Computed values

formula, symmetry, case, theory, remark, conduction-band effective mass [m0]
CaAu2F8, P4/mcc, -, r²SCAN, -, 2.30
tetragonal Tl2TiBr5Cl, I4mm, -, r2SCAN+rVV10, -, 1.80
zircon-type YVO4, -, -, MGGAC, -, 1.25
C11H16ClNO3, P-1, -, r2SCAN+rVV10, -, 27.00
rhombohedral GeSbTe3, R-3, -, r2SCAN+rVV10, -, 0.12
BaCaMgAsP, Cmc21, -, r2SCAN+rVV10, -, 0.38
rhombohedral K2ZrTe3O12, R-3m, -, r²SCAN, -, 0.49
trigonal CdUTiO6, P-31c, -, r²SCAN, -, 29.00
SnHg3ZnTe5, R3m, -, HSE06, -, 0.12
RbGeF5, P4/mmm, -, r²SCAN, -, 0.68
triclinic InB3AsPSb2, P1, -, r²SCAN, doubtful: the gap is so narrow that the bands may be inverted, 0.22
tetragonal Fr2MoOBr5, I4mm, -, HLE17, doubtful, 3.08
U2SnS6, C2/m, -, r2SCAN+rVV10, -, 11.00
triclinic Mg5ZnTeS2Se3, P1, -, LDA, -, 0.17
monoclinic AsSI, C2/m, -, HSE06+D3(BJ), -, 0.22
hexagonal W2MoSe6, P-6m2, (0001) in-plane biaxial strain of +1.5%, SCAN, -, 0.68
trigonal InYAl2N4, P3m1, -, LDA, -, 0.22
KHBr2, R-3m, -, r²SCAN, -, 0.44
pyrochlore In2Si2O7, -, at 5 GPa, GGA-PBEsol, -, 0.28
monoclinic InCrBr6, C2, -, r2SCAN+U+rVV10, -, 10.00
MnGeBr4, C2/m, -, rVV10, doubtful, 1.88
orthorhombic RbMgAuSe2, Cmme, -, r2SCAN+rVV10, -, 0.36
orthorhombic PtF4, P2_12_12_1, -, r²SCAN, -, 8.10
tetragonal Zr2Pt2GaBi, I-42d, "ε_biax = +2% in the (110) plane, all other strains zero", r²SCAN, -, 0.82